DFT results

Task: estimate the r2SCAN+rVV10 result for BiInS2 [C2/m, monoclinic].
Answer: plasma energy ħω_p 0.74 eV, vF,rms 4.11 ×10⁵ m/s, bulk resistivity × electron mean free path 409 ×10⁻¹⁶ Ω m², lowest free-carrier plasma energy 0.43 eV, largest principal plasma frequency 0.95 eV and ρ0λ along the best axis 232 ×10⁻¹⁶ Ω m²